{"compound": "Ti2IrCu", "space_group": "P4/mmm", "method": "PBE", "cell volume [Å³]": 58.82, "number of formula units Z": 1}
{"compound": "Rb2O", "space_group": "P-3m1", "method": "SevenNet-l3i5 (machine-learned potential)", "unit cell volume [Å³]": 107.7, "number of formula units Z": 1}
{"compound": "LaCuGa", "space_group": "Pnma", "method": "r2SCAN", "volume of the conventional unit cell [Å³]": 250.3, "number of formula units Z": 4}
{"compound": "LuPbAsI2", "space_group": "P-6m2", "method": "rVV10", "cell volume V (Z = 1) [Å³]": 218.2}
{"compound": "CrOs3Al2", "space_group": "Cmmm", "method": "LDA", "remark": "doubtful", "conventional cell volume (Z = 2) [Å³]": 154.4, "volume per atom [Å³]": 12.87}
{"compound": "CaMgIn", "space_group": "P4/nmm", "method": "PET-OMAD-S (machine-learned potential)", "conventional cell volume (6 atoms) [Å³]": 162.8}
{"compound": "Mn4P6N12S", "space_group": "I-43m", "method": "r2SCAN", "unit-cell volume [Å³]": 573.6, "number of formula units Z": 2}
{"compound": "AgTaMoS4", "space_group": "Pmma", "method": "r2SCAN+rVV10", "cell volume V (14 atoms) [Å³]": 275.8}
{"compound": "BeZnS2", "space_group": "P3m1", "method": "PBE", "volume of the conventional unit cell [Å³]": 69.22, "number of formula units Z": 1}
{"compound": "L11 NiCu", "space_group": "R-3m", "method": "PBEsol", "cell volume (hexagonal axes, Z = 3) [Å³]": 64.62}
{"compound": "EuMgCdAs2", "space_group": "P3m1", "method": "r2SCAN", "unit-cell volume [Å³]": 123.1, "number of atoms in the cell": 5}
{"compound": "YScPt2", "space_group": "P4/mmm", "method": "r2SCAN", "cell volume V [Å³]": 77.56, "number of formula units Z": 1}
{"compound": "CrCo2", "space_group": "Cmcm", "method": "r2SCAN", "cell volume V (Z = 4) [Å³]": 123.5}
{"compound": "CoPtIr2Ge2Si6", "space_group": "Pm", "method": "r2SCAN", "volume of the unit cell [Å³]": 182.6, "number of formula units Z": 1}
{"compound": "Mg2CdN2", "space_group": "C2/m", "method": "SevenNet-l3i5 (machine-learned potential)", "unit-cell volume [Å³]": 303.5, "number of formula units Z": 4, "volume per atom [Å³]": 15.17}
{"compound": "ZrFeCo4", "space_group": "F-43m", "method": "r2SCAN", "volume of the conventional unit cell [Å³]": 305.9, "number of atoms in the cell": 24}
{"compound": "LaNb2Al4", "space_group": "I4/mmm", "method": "r2SCAN+SOC", "unit cell volume [Å³]": 271.7, "number of formula units Z": 2}
{"compound": "Cu2HgSnTe3S", "space_group": "Cm", "method": "r2SCAN+rVV10", "unit cell volume (16 atoms) [Å³]": 438.9}
{"compound": "ScTiAs", "space_group": "P4/nmm", "method": "PBEsol", "cell volume (6 atoms) [Å³]": 103.9}
{"compound": "Na4SrCS", "space_group": "P-6m2", "method": "PBEsol", "cell volume [Å³]": 163.0, "number of formula units Z": 1}
{"compound": "AgMg2ScS4", "space_group": "Cmmm", "method": "r2SCAN", "volume of the conventional unit cell (Z = 2) [Å³]": 297.4}
{"compound": "VZnPt7", "space_group": "Imm2", "method": "PBEsol", "volume of the unit cell (Z = 2) [Å³]": 262.4, "volume per atom [Å³]": 14.58}
{"compound": "rutile IrO2", "method": "r2SCAN+SOC", "cell volume V (Z = 2) [Å³]": 63.95}
{"compound": "RhPt6Zn", "space_group": "P4/mmm", "method": "r2SCAN", "volume of the unit cell (Z = 1) [Å³]": 119.2}